Simulation summary

Calculations on C24H24F6PS16 [P-1] with r2SCAN+rVV10 yield a daylight through a 10 nm film of 92 %, a width of hyperbolic range of 0.26 eV and a mean interband ε2 from 800 to 2500 nm of 0.92.
Calculations on Sr2InTeO6 [P21/c] with r2SCAN yield a daylight through a 10 nm film of 84 %, a width of hyperbolic range of 0.11 eV and a mean interband ε2 from 800 to 2500 nm of 0.01.
With r2SCAN, we obtain for YIrPO [P4/nmm] a daylight through a 10 nm film of 49 %, a width of hyperbolic range of 0.65 eV and a mean interband ε2 from 800 to 2500 nm of 3.5.
With r2SCAN, we obtain for Sr4MgAg3 [Pmm2] a daylight through a 10 nm film of 49 %, a width of hyperbolic range of 0.00 eV and a mean interband ε2 from 800 to 2500 nm of 32.
Calculations on Zr3NbC2N2 [R-3m] with r2SCAN yield a daylight through a 10 nm film of 71 %, a width of hyperbolic range of 0.00 eV and a mean interband ε2 from 800 to 2500 nm of 23.
Calculations on Zr5TiN6 [C2/m] with r2SCAN yield a daylight through a 10 nm film of 65 %, a width of hyperbolic range of 0.00 eV and a mean interband ε2 from 800 to 2500 nm of 5.1.